According to r2SCAN, Sr₂Cs₃F₇ [No. 139] has a mean electron effective mass of 0.52 m_e.

At the r2SCAN+rVV10 level, C12H12Cl4N10Zn [P-1] shows an energy above hull of 266 meV/atom, a cohesive energy of 4.64 eV/atom and a density of 1.80 g/cm³.

At the r2SCAN level, ZnCuPtTi [No. 216] shows an elastic constant (C11) of 189 GPa, an elastic constant (C12) of 168 GPa and an elastic constant (C44) of 83.7 GPa.

According to r2SCAN+U, Al₂Mn₃O₈ [No. 12] has a calculated least direct gap of 0.95 eV.

At the r2SCAN level, BaLa2MnS5 [I4/mcm] (remark: without LO-TO splitting) shows a highest zone-center phonon frequency of 375 cm-1.

At the r2SCAN+U level, MnCdPbF₆ [No. 163] shows a sizes of spin moments (with spin-orbit coupling, Mn) of 4.27 μB and a net spin moment (with spin-orbit coupling) of 5.00 μB per formula unit.

According to r2SCAN, CdAg₂O₄ [No. 88] has a highest mode slope of 4.2 cm-1/GPa, a highest mode Gruneisen parameter of 0.85, a least Gruneisen parameter of modes from 50 cm-1 of 0.3 and a bulk modulus of 123 GPa.

According to r2SCAN, ordered Nb₂Se₁.₅S₁.₅ [No. 6] has a lattice constant a of 6.422 Å, a lattice constant b of 3.418 Å, a lattice constant c of 9.144 Å, a density of 6.012 g/cm³, a mean distance to the nearest neighbour of 2.498 Å and a β of the conventional cell of 104.1 °.

At the r2SCAN level, Cu6IO8Br [Fm-3m] shows a volume of 12.4 Å³/atom.

According to HSE06, TlLaOSe₂ [No. 39] (same cell size and shape as LaInOSe₂) has a calculated band gap of 1.47 eV.

At the r2SCAN level, ScTaRu2 [P4/mmm] shows a calculated band gap of 0.00 eV.

At the r2SCAN+rVV10 level, Tl5SrTiNbSe8 [P21] shows a change of the mean refractive index with pressure of 115.79 10⁻³ per GPa, a largest stress-optic coefficient of 55.81 per TPa, a largest acousto-optic figure of merit for longitudinal sound of 608.32 10⁻¹⁵ s³/kg and a largest Brillouin figure n⁷p²/ρv of 6149 10⁻⁹ m² s/kg.

At the r2SCAN+rVV10 level, tristrontium dibismuthide [No. 148] shows a bulk modulus of 30 GPa.

According to HSE06, an Al-on-Si antisite (Al_Si) in anorthite (CAS2) [No. 2] (atomic position 2i: 0.4, 0.76, 0.45) has a transition level above valence band (0/-1) of 1.15 eV and a transition level below conduction band (0/-1) of 5.57 eV.

According to r2SCAN, NaCr3V2Se8 [C2/m] has a magnetisation of 0.51 T.

At the r2SCAN level, Ni₂YAsN [No. 63] shows a field gradient Vzz (As) of -2.08 ×10²¹ V/m², a field gradient's asymmetry (As) of 0.99, a quadrupole coupling size (As) of 15.6 MHz, a highest NQR line (As) of 9.00 MHz, a field gradient Vzz (N) of 4.09 ×10²¹ V/m² and a field gradient's asymmetry (N) of 0.47.